Calculated properties

Ba₃TaNbCrO₉ [P3m1, no. 156] was studied in r2SCAN+rVV10, where its volume per atom equals 13.2 Å³ per atom.
Within DFT (r2SCAN), TaZn₂Sb [I-4m2, no. 119] is found to have a volume per atom of 16.9 Å³ per atom.
Within SevenNet-0 (machine-learned potential), EuPd2Pt2Ag [Imm2] is found to have a volume per atom of 18.6 Å³ per atom.
V₂P (divanadium phosphide) [Pnma, no. 62] was studied in DFT (PBEsol), where its volume per atom equals 12.4 Å³ per atom.